K2S3O6 (Pnma)
functional: r2SCAN
unit cell volume (44 atoms): 769.6 Å³

Ag (Fm-3m)
functional: PBEsol
unit cell volume (4 atoms): 66.47 Å³

Hf3TaNi2 (Fmm2)
functional: r2SCAN
volume of the conventional unit cell (Z = 4): 408.1 Å³

Ca6SnSe2S6 (Fm-3m)
functional: PET-OMat-S (machine-learned potential)
unit cell volume (Z = 4): 1540 Å³